Calculated properties

compound, space group, method, result
Sr-Pd-Ga compound SrPd3Ga, P4/nmm, DFT-PBEsol, unit cell volume (10 atoms) 192.3 Å³; volume per atom 19.23 Å³
WTiO4, Imm2, DFT-HSE06, cell volume 188.3 Å³; number of formula units Z 2